We ran r2SCAN+U on Zn<sub>2</sub>VO<sub>4</sub> [Imma] and found that its gravimetric heat capacity at constant volume (298 K) is 0.554 kJ/(kg K).
We ran r2SCAN meta-GGA on BaSr<sub>2</sub>Zn<sub>9</sub> [R-3m] and found that its cell volume per atom is 21 Å³ per atom.